First-principles data

With DFT-HSE06, we obtain for interstitial F adjacent to Na replacing Ca in fluorite CaF2 (remark: the host may rearrange around F_i(+1)) an Eb for Fermi level at the host's own trapped hole's level (energy cost of separating the pair) of 0.24 eV. Calculations on tetragonal intermetallic Fe3RuIr12 (P4/mmm, no. 123) with DFT-r2SCAN yield a Fe 3d projected DOS at the Fermi level (states/eV per Fe atom) of 0.61, a Ru 4d projected DOS at the Fermi level (states/eV per Ru atom) of 0.99 and an Ir 5d projected DOS at the Fermi level (states/eV per Ir atom) of 0.73. With DFT-r2SCAN, we obtain for trigonal Np2AsN2 (P-3m1, no. 164) a magnetic moment per atom of 1.00 μ_B/atom. With r2SCAN with HSE06 band edges, we obtain for Hf vacancy in Li2HfO3 (C2/c) (in the growth that favours it most) a defect formation energy of the -3 charge state for EF at the valence band edge of 11.08 eV and a defect formation energy of the -4 charge state for EF at the valence band edge of 13.40 eV. With r2SCAN+U+rVV10, we obtain for monoclinic rubidium copper vanadium iodide Rb2CuVI6 (C2, no. 5) a theoretical min. direct gap of 0.40 eV and a theoretical band gap in the presence of spin-orbit coupling of 0.27 eV. Calculations on orthorhombic ordered Sr0.5Ca1.5Sn (Pmc2_1, no. 26) with r2SCAN + spin-orbit coupling (remark: The undoped crystal's own electrons and holes change the coefficient by 10 μV/K or more up to 10¹⁸ per cm³ at 600 K and up to 10¹⁹ at 900 K, and the second set's often at heavier doping and lower temperature too. Those values, of which some even have their sign reversed, hang on the gap, and on giving electrons and holes the same relaxation time. r2SCAN usually makes a gap too narrow. HSE06 gives these bands a gap of 0.57 eV) yield a c-axis electrical conductivity per relaxation time σ/τ of the undoped material at 300 K of 0.00017 ×10¹⁸ per Ω m s, a c-axis electrical conductivity per relaxation time σ/τ of the undoped material at 600 K of 0.051 ×10¹⁸ per Ω m s and a c-axis electrical conductivity per relaxation time σ/τ of the undoped material at 900 K of 0.45 ×10¹⁸ per Ω m s. Calculations on Li2CrTc3O8 (R3m) with r2SCAN+U yield a magnetisation μ0M of 0.41 T. With HSE03, we obtain for hexagonal hafnium copper silicide Hf3Cu4Si2(10-10) surface (P-62m, no. 189) (21.6 Å thick layer) a theoretical Eg of 0.00 eV.